Computed values

Mg4CuAg (space group P4/mmm) by DFT (LDA) → unit-cell volume 105.0 Å³, number of atoms in the cell 6, volume per atom 17.50 Å³